DFT results

With r2SCAN+rVV10, we obtain for SrZn3As3 [P63/m] an imaginary part of the interband dielectric function at 3 eV of 6.2 and an imaginary part of the interband dielectric function at 5 eV of 11.

With r2SCAN, we obtain for Nb$_6$Mo$_5$Ru [Immm] an imaginary part of the interband dielectric function at 3 eV of 22 and an imaginary part of the interband dielectric function at 5 eV of 20.

Calculations on Mg$_3$CuSn [Pmma] with r2SCAN yield an imaginary part of the interband dielectric function at 0.5 eV of 87, an imaginary part of the interband dielectric function at 0.75 eV of 56, an imaginary part of the interband dielectric function at 1 eV of 42, an imaginary part of the interband dielectric function at 1.25 eV of 28, an imaginary part of the interband dielectric function at 1.5 eV of 39 and an imaginary part of the interband dielectric function at 2 eV of 24.

With r2SCAN, we obtain for Pd$_8$In$_2$Se [P4/mmm] an imaginary part of the interband dielectric function at 3 eV of 9.7 and an imaginary part of the interband dielectric function at 5 eV of 5.5.

Calculations on InGaBi [P2$_1$/m] with r2SCAN+rVV10 yield an imaginary part of the interband dielectric function at 3 eV of 11 and an imaginary part of the interband dielectric function at 5 eV of 3.2.

With r2SCAN, we obtain for MoMnB2 [Amm2] an imaginary part of the interband dielectric function at 3 eV of 14 and an imaginary part of the interband dielectric function at 5 eV of 12.

Calculations on SrMgAu5 [I-4m2] with r2SCAN yield an imaginary part of the interband dielectric function at 3 eV of 6.8 and an imaginary part of the interband dielectric function at 5 eV of 4.8.

Calculations on Sc4C2TeS [P-6m2] with r2SCAN yield an imaginary part of the interband dielectric function at 0.5 eV of 6.7, an imaginary part of the interband dielectric function at 0.75 eV of 8.5, an imaginary part of the interband dielectric function at 1 eV of 9.5, an imaginary part of the interband dielectric function at 1.25 eV of 6.4, an imaginary part of the interband dielectric function at 1.5 eV of 3.4 and an imaginary part of the interband dielectric function at 2 eV of 7.9.

With r2SCAN, we obtain for Sc2TiPtN [P4/mmm] an imaginary part of the interband dielectric function at 0.5 eV of 67, an imaginary part of the interband dielectric function at 0.75 eV of 33, an imaginary part of the interband dielectric function at 1 eV of 18, an imaginary part of the interband dielectric function at 1.25 eV of 14, an imaginary part of the interband dielectric function at 1.5 eV of 13 and an imaginary part of the interband dielectric function at 2 eV of 15.

Calculations on Ba4PtGa4 [P42/nmc] with r2SCAN yield an imaginary part of the interband dielectric function at 0.5 eV of 32, an imaginary part of the interband dielectric function at 0.75 eV of 19, an imaginary part of the interband dielectric function at 1 eV of 28, an imaginary part of the interband dielectric function at 1.25 eV of 23, an imaginary part of the interband dielectric function at 1.5 eV of 22 and an imaginary part of the interband dielectric function at 2 eV of 20.

With r2SCAN, we obtain for IrPdPt [C2/m] an imaginary part of the interband dielectric function at 0.5 eV of 204, an imaginary part of the interband dielectric function at 0.75 eV of 129, an imaginary part of the interband dielectric function at 1 eV of 99, an imaginary part of the interband dielectric function at 1.25 eV of 68, an imaginary part of the interband dielectric function at 1.5 eV of 48 and an imaginary part of the interband dielectric function at 2 eV of 28.

Calculations on CaLaPtGa [Amm2] with r2SCAN yield an imaginary part of the interband dielectric function at 3 eV of 8.8 and an imaginary part of the interband dielectric function at 5 eV of 5.5.

With r2SCAN, we obtain for MgNbCo$_2$ [Fm$\bar{3}$m] an imaginary part of the interband dielectric function at 0.5 eV of 14, an imaginary part of the interband dielectric function at 0.75 eV of 15, an imaginary part of the interband dielectric function at 1 eV of 21, an imaginary part of the interband dielectric function at 1.25 eV of 25, an imaginary part of the interband dielectric function at 1.5 eV of 29 and an imaginary part of the interband dielectric function at 2 eV of 30.

With r2SCAN, we obtain for WIr$_2$ [Cmcm] an imaginary part of the interband dielectric function at 0.5 eV of 97, an imaginary part of the interband dielectric function at 0.75 eV of 69, an imaginary part of the interband dielectric function at 1 eV of 53, an imaginary part of the interband dielectric function at 1.25 eV of 48, an imaginary part of the interband dielectric function at 1.5 eV of 43 and an imaginary part of the interband dielectric function at 2 eV of 32.

Calculations on PdTeS [C2/m] with r2SCAN yield an imaginary part of the interband dielectric function at 0.5 eV of 23, an imaginary part of the interband dielectric function at 0.75 eV of 15, an imaginary part of the interband dielectric function at 1 eV of 17, an imaginary part of the interband dielectric function at 1.25 eV of 17, an imaginary part of the interband dielectric function at 1.5 eV of 20 and an imaginary part of the interband dielectric function at 2 eV of 14.

With r2SCAN, we obtain for ScZr4N [C2/c] an imaginary part of the interband dielectric function at 3 eV of 12 and an imaginary part of the interband dielectric function at 5 eV of 7.3.